Calculated properties

[PBEsol] rock-salt InN: conventional cell volume = 100.4 Å³, number of formula units Z = 4
[r2SCAN] Pr2FeCoSi6 [No. 99]: unit-cell volume (10 atoms) = 165.1 Å³, volume per atom = 16.51 Å³